Q: What does r2SCAN+rVV10 give for CuAu-ordered AgInSe2?
A: The unit cell volume is 110.4 Å³ and the number of atoms in the cell is 4.

Task: estimate the r2SCAN result for MgNb8C6As4 (P2/m).
Answer: conventional cell volume 275.1 Å³ and number of atoms in the cell 19